## BiIn3Te6 (space group P-31c)
r2SCAN+rVV10 results
unit cell volume: 898.8 Å³
number of atoms in the cell: 20